When La4MgZn2 (space group R-3m) is calculated with r2SCAN meta-GGA, the Re ε$_{r}$ at 633 nm wavelength is -3.7 and the imaginary relative permittivity (2nk) at 633 nm is 23.
When IrPt$_{2}$Au (space group R-3m, rhombohedral) is calculated with r2SCAN meta-GGA, the Re ε$_{r}$ at 633 nm wavelength is -20 and the imaginary relative permittivity (2nk) at 633 nm is 26.
We ran r2SCAN meta-GGA on YAu$_{3}$Al$_{3}$ (space group P2$_{1}$/m, monoclinic) and found that its Re ε$_{r}$ at 633 nm wavelength is 0.39 and its imaginary relative permittivity (2nk) at 633 nm is 16.
When Ca$_{2}$Rh$_{4}$ZnAs$_{3}$ (space group P-4m2, tetragonal) is calculated with r2SCAN meta-GGA, the Re ε$_{r}$ at 633 nm wavelength is -4.0 and the imaginary relative permittivity (2nk) at 633 nm is 17.
We ran r2SCAN meta-GGA on SrPt$_{2}$B (space group P6$_{2}$22, hexagonal) and found that its Re ε$_{r}$ at 633 nm wavelength is -2.3 and its imaginary relative permittivity (2nk) at 633 nm is 16.
We ran r2SCAN meta-GGA on LaRuIr2Al4 (space group R-3m) and found that its Re ε$_{r}$ at 633 nm wavelength is -0.28 and its imaginary relative permittivity (2nk) at 633 nm is 13.
We ran r²SCAN+rVV10 on La$_{6}$S$_{5}$ (space group C2/m, monoclinic) and found that its Re ε$_{r}$ at 633 nm wavelength is -4.2 and its imaginary relative permittivity (2nk) at 633 nm is 5.2.
When ordered Ba$_{0.5}$Ca$_{0.5}$Zn$_{5}$ (space group Pmmm, orthorhombic) is calculated with r2SCAN meta-GGA, the Re ε$_{r}$ at 633 nm wavelength is -6.8 and the imaginary relative permittivity (2nk) at 633 nm is 27.
We ran r2SCAN meta-GGA on LaPtAl2Si (space group I4mm) and found that its Re ε$_{r}$ at 633 nm wavelength is 3.5 and its imaginary relative permittivity (2nk) at 633 nm is 22.
We ran r2SCAN meta-GGA on WNi2Rh (space group Pmmn) and found that its Re ε$_{r}$ at 633 nm wavelength is 9.0 and its imaginary relative permittivity (2nk) at 633 nm is 46.
When Au$_{3}$Sn$_{2}$Ge (space group Cmc2$_{1}$, orthorhombic) is calculated with r2SCAN meta-GGA, the Re ε$_{r}$ at 633 nm wavelength is -14 and the imaginary relative permittivity (2nk) at 633 nm is 28.
When CaInAl (space group P-6m2, hexagonal) is calculated with r2SCAN meta-GGA, the Re ε$_{r}$ at 633 nm wavelength is -8.0 and the imaginary relative permittivity (2nk) at 633 nm is 27.